crystal; symmetry; functional; net moment [μB per atom]
tetragonal SrNiO3; #140; DFT-r2SCAN; 0.00
tetragonal K2Pd(CN)4; #141; DFT-HSE06; 0.00
triclinic Hg5Al2Br8; #2; r²SCAN+D4; 0.00
hexagonal RbTiCl3; #187; DFT-PBE; 0.00
Zr5Sb3; P63/mcm; DFT-r2SCAN; 0.16
trigonal VNi3Al2; #164; DFT-r2SCAN; 0.00
monoclinic Ba2Hf3O8; #12; r²SCANh; 0.00
hexagonal K3NbO4; #186; DFT-r2SCAN; 0.00
Cs2Te; P4/nmm; DFT-PBE; 0.00
orthorhombic KBa2BiO; #63; DFT-r2SCAN; 0.00
rhombohedral Ba3Ge2C6H3; #160; DFT-r2SCAN; 0.00
tetragonal Ba2Ge2VO7Cl; #100; r²SCAN+U; 0.00
KAlHF3; Cm; r²SCAN+rVV10; 0.00
ScSBr; Pmmn; DFT-r2SCAN; 0.00
monoclinic BiCd2As3Cl4; #6; r²SCAN+D4; 0.00
tetragonal K2LiYBi2; #115; r²SCAN+rVV10; 0.00